Computed values

B5N2SbPAs (space group Cm); r2SCAN+SOC (remark: doubtful: the cell and its end members may not have kept one structure); B₅N₂P₂As–B₅N₂Sb₂As mixing energy (Cm endmembers as reference) 15.84 meV/atom